First-principles data

r2SCAN shifted to the HSE06 gap run on CuAg3O2 (R-3m) finished: computed excess of the optical onset over the energy gap = 0.64 eV, direct absorption edge (α = 10 μm⁻¹) = 3.39 eV, direct absorption coefficient at 589 nm = 2.7 per μm, theoretical maximum power conversion efficiency of a 0.5 μm thick solar cell from direct absorption = 21.5 %